Calculated properties

PBEsol predicts that ZnCuPtSr (R3m) has a ρ0λ within the basal plane of 12.34 10⁻¹⁶ Ω m², an out-of-plane (c-axis) ρλ product of 39.03 10⁻¹⁶ Ω m², a Poisson's ratio from the Hill-averaged bulk and shear moduli of 0.310, a longitudinal acoustic velocity (polycrystalline average) of 3.535 km s⁻¹, a transverse wave speed cT in a polycrystalline solid of 1.857 km s⁻¹ and an elastic Debye temperature θD of 224.3 K.

r2SCAN predicts that HfTiAu2 (P4mm) has a ρ0λ within the basal plane of 12.33 10⁻¹⁶ Ω m² and an out-of-plane (c-axis) ρλ product of 23.74 10⁻¹⁶ Ω m².

r2SCAN+D3(BJ) gives ZnAgAu2 (R-3m) a ρ0λ within the basal plane of 9.966 10⁻¹⁶ Ω m² and an out-of-plane (c-axis) ρλ product of 9.403 10⁻¹⁶ Ω m².

LDA gives TiAl2Si (I4/mmm) a ρ0λ within the basal plane of 15.62 10⁻¹⁶ Ω m² and an out-of-plane (c-axis) ρλ product of 14.47 10⁻¹⁶ Ω m².

r2SCAN gives IrNiRu (I4mm) a ρ0λ within the basal plane of 4.270 10⁻¹⁶ Ω m² and an out-of-plane (c-axis) ρλ product of 6.723 10⁻¹⁶ Ω m².

PBEsol predicts that PtBaSb (P-6m2) has a ρ0λ within the basal plane of 12.79 10⁻¹⁶ Ω m² and an out-of-plane (c-axis) ρλ product of 52.11 10⁻¹⁶ Ω m².

PBEsol predicts that RhNiBaGe2 (I-4m2) has a ρ0λ within the basal plane of 13.78 10⁻¹⁶ Ω m², an out-of-plane (c-axis) ρλ product of 24.68 10⁻¹⁶ Ω m², a Poisson's ratio from the Hill-averaged bulk and shear moduli of 0.315, a longitudinal acoustic velocity (polycrystalline average) of 3.817 km s⁻¹, a transverse wave speed cT in a polycrystalline solid of 1.984 km s⁻¹ and an elastic Debye temperature θD of 243.2 K.

PBEsol predicts that BaSc2As2 (I4/mmm) has a ρ0λ within the basal plane of 18.62 10⁻¹⁶ Ω m², an out-of-plane (c-axis) ρλ product of 15.67 10⁻¹⁶ Ω m², a Poisson's ratio from the Hill-averaged bulk and shear moduli of 0.268, a longitudinal acoustic velocity (polycrystalline average) of 3.998 km s⁻¹, a transverse wave speed cT in a polycrystalline solid of 2.252 km s⁻¹ and an elastic Debye temperature θD of 252.7 K.